Hg2ZnS2Se in I4mm by r2SCAN meta-GGA (remark: doubtful: two programs disagree under PBEsol) => k (589 nm) 0.693
intermetallic TaPd<sub>7</sub> in C2/m by r2SCAN meta-GGA (remark: doubtful: two programs disagree under PBEsol) => k (589 nm) 4.359
WO3 in P4/nmm, Fe substituting for W, 12.5% Fe by r2SCAN meta-GGA (remark: doubtful) => k (589 nm) 0.304
Lu3ScSb4 in Pm-3m, -3% uniaxial strain along [111] by rMS-RPBEl (remark: doubtful) => k (589 nm) 2.093